r²SCAN gives Pt$_6$Zn$_5$Al (Immm) an average QTAIM charge of Pt of -0.91 e, an average QTAIM charge of Zn of 0.66 e and an average QTAIM charge of Al of 2.19 e.
r²SCAN+U gives LiCr$_2$(PO$_4$)$_3$ (Cc) an average QTAIM charge of Li of 0.93 e, an average QTAIM charge of Cr of 2.21 e, an average QTAIM charge of P of 3.91 e and an average QTAIM charge of O of -1.42 e.
r²SCAN predicts that MgZrTa (Cmme) has an average QTAIM charge of Mg of 0.36 e, an average QTAIM charge of Zr of -0.04 e and an average QTAIM charge of Ta of -0.30 e.
r²SCAN predicts that CaAl$_2$ (Imma) has an average QTAIM charge of Ca of 1.31 e and an average QTAIM charge of Al of -0.66 e.